Calculated properties

* K<sub>3</sub>Mn<sub>2</sub>Cl<sub>7</sub> in I4/mmm: r2SCAN+U+rVV10 average atomic basin volume of potassium from Bader analysis 22.3 Å³, average atomic basin volume of manganese from Bader analysis 10.8 Å³, average atomic basin volume of chlorine from Bader analysis 31.9 Å³
* Ce<sub>2</sub>PbH<sub>2</sub> in I4/mmm: r2SCAN meta-GGA average atomic basin volume of cerium from Bader analysis 22.3 Å³, average atomic basin volume of lead from Bader analysis 38.6 Å³, average atomic basin volume of hydrogen from Bader analysis 8.2 Å³
* Cs<sub>4</sub>Ca<sub>3</sub>PuCl<sub>12</sub> in Im-3m: r2SCAN+U average atomic basin volume of cesium from Bader analysis 41.0 Å³, average atomic basin volume of calcium from Bader analysis 12.9 Å³, average atomic basin volume of plutonium from Bader analysis 22.9 Å³, average atomic basin volume of chlorine from Bader analysis 35.6 Å³
* auricupride (Cu<sub>3</sub>Au): r2SCAN meta-GGA average atomic basin volume of copper from Bader analysis 11.3 Å³, average atomic basin volume of gold from Bader analysis 18.1 Å³
* CrPd2Si3 in Pmc21: r2SCAN meta-GGA average atomic basin volume of chromium from Bader analysis 10.5 Å³, average atomic basin volume of palladium from Bader analysis 16.6 Å³, average atomic basin volume of silicon from Bader analysis 12.8 Å³
* Sr<sub>8</sub>Au<sub>3</sub>In<sub>4</sub>N<sub>5</sub> in Immm: r2SCAN meta-GGA average atomic basin volume of strontium from Bader analysis 19.8 Å³, average atomic basin volume of gold from Bader analysis 26.8 Å³, average atomic basin volume of indium from Bader analysis 37.6 Å³, average atomic basin volume of nitrogen from Bader analysis 17.0 Å³
* CrNbO4 in I-4m2: r2SCAN+U average atomic basin volume of chromium from Bader analysis 7.9 Å³, average atomic basin volume of niobium from Bader analysis 9.0 Å³, average atomic basin volume of oxygen from Bader analysis 13.8 Å³
* pyrochlore Gd<sub>2</sub>Mn<sub>2</sub>O<sub>7</sub>: r2SCAN+U average atomic basin volume of gadolinium from Bader analysis 13.7 Å³, average atomic basin volume of manganese from Bader analysis 6.9 Å³, average atomic basin volume of oxygen from Bader analysis 12.0 Å³